Computed values

[DFT (PBEsol)] ZrSnO4 (Cmmm): cell volume (Z = 2) = 150.3 Å³, volume per atom = 12.53 Å³
[r2SCAN meta-GGA] Cr3Pd (Pm-3n, no. 223): volume of the unit cell (8 atoms) = 98.07 Å³